DFT results

YPt2Ga2 [P4/nmm]; r2SCAN meta-GGA; net magnetic moment 0.00 μB per formula unit
Fe₂Zn₂Ba₄O₉ [C2, no. 5]; r2SCAN meta-GGA; net magnetic moment 0.00 μB per formula unit
CdBi₂O₂Se₂ [P-4m2, no. 115]; r2SCAN+rVV10; net magnetic moment 0.00 μB per formula unit
Sn₄RhLi [I4/mcm, no. 140]; DFT (PBE); net magnetic moment 0.00 μB per formula unit
ThLi₂O₃ [C2/c, no. 15]; r2SCAN meta-GGA; net magnetic moment 0.00 μB per formula unit
AlMg₃O₂ [P6₃/mmc, no. 194]; r2SCAN meta-GGA; net magnetic moment 0.00 μB per formula unit
V₄LiO₄F [I4/m, no. 87]; r2SCAN+U; net magnetic moment 0.00 μB per formula unit
SnGaF₇ [P-1, no. 2]; r2SCAN+U+rVV10; net magnetic moment 0.00 μB per formula unit
Mn₃MoB₄ [Pm, no. 6]; r2SCAN meta-GGA; net magnetic moment 7.25 μB per formula unit
cubic ReK₂Br₆; revTPSS (remark: not the ground state); net magnetic moment 3.00 μB per formula unit
LiMnOTe [Pmma]; r2SCAN meta-GGA; net magnetic moment 0.00 μB per formula unit
CdPd₂Y [Fm-3m, no. 225]; r2SCAN meta-GGA; net magnetic moment 0.00 μB per formula unit
AgF₄ [Cmce, no. 64]; DFT (PBE); net magnetic moment 0.18 μB per formula unit
Fe3C [Pnma]; DFT (PBEsol); net magnetic moment 4.95 μB per formula unit
Zr2TiGeO8 [I-4]; r2SCAN+rVV10; net magnetic moment 0.00 μB per formula unit
MnTi₂Sc [F-43m, no. 216]; r2SCAN meta-GGA; net magnetic moment 0.21 μB per formula unit
Ga₂SiS [P-4m2, no. 115]; r2SCAN meta-GGA; net magnetic moment 0.00 μB per formula unit
NbO₅P [P4/nmm, no. 129]; DFT (PBE); net magnetic moment 0.00 μB per formula unit
Bi₅Rh₄Ni [P-6m2, no. 187]; r2SCAN+rVV10; net magnetic moment 0.00 μB per formula unit
W3Mn3C [Fd-3m]; r2SCAN meta-GGA; net magnetic moment 3.05 μB per formula unit
SnPbTe₂ [P2₁/m, no. 11]; r2SCAN+rVV10; net magnetic moment 0.00 μB per formula unit
Nb₅C₄N [I4/m, no. 87]; r2SCAN meta-GGA; net magnetic moment 0.00 μB per formula unit
KNa₇C₈O₁₆ [P1, no. 1]; r2SCAN+rVV10; net magnetic moment 0.00 μB per formula unit
MgAs₂O₄ [P4₂/mbc, no. 135]; r2SCAN meta-GGA; net magnetic moment 0.00 μB per formula unit
ScFe2AlO6 [P4/mmm]; HSEsol (remark: another spin order may be lower); net magnetic moment 7.99 μB per formula unit
VTiO₄ [Pc, no. 7]; HSEsol; net magnetic moment 1.00 μB per formula unit
Ga₃Pt₄Co₅ [C2/m, no. 12]; r2SCAN meta-GGA; net magnetic moment 8.3 μB per formula unit
HgNaPO₄ [Cmcm, no. 63]; r2SCAN meta-GGA; net magnetic moment 0.00 μB per formula unit
MgCa₂Li [P4/mmm, no. 123]; r2SCAN meta-GGA; net magnetic moment 0.00 μB per formula unit
α-Bi₂Rh; r2SCAN+rVV10; net magnetic moment 0.00 μB per formula unit
Pd₄NiCo₃ [R-3m, no. 166]; DFT (PBEsol) (remark: another spin order may be lower); net magnetic moment 7.66 μB per formula unit
NiCuBaF₇ [C2, no. 5]; r2SCAN+U; net magnetic moment 0.00 μB per formula unit